DFT results

The (131) surface of Zr6ON5 (space group C2/m) was studied in the study of adsorption in HSE06+D4 (starting from r2SCAN's structures), where its CO adsorption energy (HSE06+D4) equals -1.34 eV.
rhombohedral Sn₃Se₄(0001) surface (space group R3̄m) was studied in the study of adsorption in HSE06+D4 (starting from r2SCAN+rVV10's structures), where its CO adsorption energy (HSE06+D4) equals -0.11 eV.